Calculations on Er1 Se2 Tl1 (space group R-3m) with DFT-PBEsol yield a unit-cell volume (hexagonal axes) of 327.9 Å³ and a number of atoms in the cell of 12.

With DFT-PBEsol, we obtain for Al1 Ba2 O6 Ta1 (space group Fm-3m) a cell volume (Z = 4) of 500.2 Å³.

With HSE06+D3(BJ), we obtain for S3 Se2 Te1 Zr3 (space group R3) a unit cell volume (hexagonal axes) of 634.1 Å³ and a number of atoms in the cell of 27.

With DFT-r2SCAN, we obtain for Bi3 Hf1 Nb1 O9 (space group P2_1) a unit cell volume of 396.8 Å³ and a number of atoms in the cell of 28.

Calculations on Cu3 Ta1 (space group P6_3/mmc) with EAM (force field) yield a cell volume V (8 atoms) of 100.0 Å³.

With r2SCAN+D3(BJ), we obtain for Al1 Bi1 O3 (space group R-3c) a cell volume (hexagonal axes) of 319.2 Å³ and a number of atoms in the cell of 30.

Calculations on Pb3SnS4 (space group R-3m) with HISS yield a volume of the conventional unit cell (hexagonal axes, 24 atoms) of 620.7 Å³.

Calculations on tetragonal WO3 (space group P4/ncc) with revPBE yield a unit cell volume of 233.5 Å³ and a number of formula units Z of 4.